r2SCAN+rVV10 gives Rb₂MoO₂S₂ [#15] a 1D u_rms(Rb) at 298 K of 0.155 Å, a 1D u_rms(Mo) at 298 K of 0.128 Å, a 1D u_rms(O) at 298 K of 0.156 Å and a 1D u_rms(S) at 298 K of 0.153 Å.
r2SCAN predicts that YCo₄B [#191] has a 1D u_rms(Y) at 298 K of 0.078 Å, a 1D u_rms(Co) at 298 K of 0.071 Å and a 1D u_rms(B) at 298 K of 0.075 Å.
r2SCAN+rVV10 gives PtSnS₄ [#12] a 1D u_rms(Pt) at 298 K of 0.069 Å, a 1D u_rms(Sn) at 298 K of 0.089 Å and a 1D u_rms(S) at 298 K of 0.085 Å.
r2SCAN predicts that Zr₂Co [#140] has a 1D u_rms(Zr) at 298 K of 0.084 Å and a 1D u_rms(Co) at 298 K of 0.089 Å.
r2SCAN predicts that TbNiIn₂ [#63] has a 1D u_rms(Tb) at 298 K of 0.089 Å, a 1D u_rms(Ni) at 298 K of 0.090 Å and a 1D u_rms(In) at 298 K of 0.085 Å.
r2SCAN+rVV10 gives WMoSe₄ [#187] a 1D u_rms(W) at 298 K of 0.066 Å, a 1D u_rms(Mo) at 298 K of 0.067 Å and a 1D u_rms(Se) at 298 K of 0.075 Å.
r2SCAN+rVV10 gives Sr₂CaP₄ [#43] a 1D u_rms(Sr) at 298 K of 0.095 Å, a 1D u_rms(Ca) at 298 K of 0.117 Å and a 1D u_rms(P) at 298 K of 0.095 Å.
r2SCAN gives monoclinic NaSbS₂ a 1D u_rms(Na) at 298 K of 0.157 Å, a 1D u_rms(Sb) at 298 K of 0.129 Å and a 1D u_rms(S) at 298 K of 0.131 Å.
r2SCAN gives TlScS₂ [#194] a 1D u_rms(Tl) at 298 K of 0.163 Å, a 1D u_rms(Sc) at 298 K of 0.091 Å and a 1D u_rms(S) at 298 K of 0.092 Å.
r2SCAN predicts that BaZnF₄ [#36] has a 1D u_rms(Ba) at 298 K of 0.119 Å, a 1D u_rms(Zn) at 298 K of 0.092 Å and a 1D u_rms(F) at 298 K of 0.130 Å.
r2SCAN+rVV10 gives Rb6CaI8 [R-3] a 1D u_rms(Rb) at 298 K of 0.189 Å, a 1D u_rms(Ca) at 298 K of 0.160 Å and a 1D u_rms(I) at 298 K of 0.183 Å.
r2SCAN predicts that cerussite (PbCO₃) has a 1D u_rms(Pb) at 298 K of 0.116 Å, a 1D u_rms(C) at 298 K of 0.105 Å and a 1D u_rms(O) at 298 K of 0.136 Å.
r2SCAN gives KLiYF₅ [#14] a 1D u_rms(K) at 298 K of 0.119 Å, a 1D u_rms(Li) at 298 K of 0.123 Å, a 1D u_rms(Y) at 298 K of 0.079 Å and a 1D u_rms(F) at 298 K of 0.115 Å.
r2SCAN predicts that FeCoAl₁₂ [#38] has a 1D u_rms(Fe) at 298 K of 0.066 Å, a 1D u_rms(Co) at 298 K of 0.070 Å and a 1D u_rms(Al) at 298 K of 0.099 Å.
r2SCAN predicts that MgAs2O6 [P-31m] has a 1D u_rms(Mg) at 298 K of 0.076 Å, a 1D u_rms(As) at 298 K of 0.054 Å and a 1D u_rms(O) at 298 K of 0.066 Å.
r2SCAN predicts that NaZnF3 [Pnma] has a 1D u_rms(Na) at 298 K of 0.128 Å, a 1D u_rms(Zn) at 298 K of 0.085 Å and a 1D u_rms(F) at 298 K of 0.115 Å.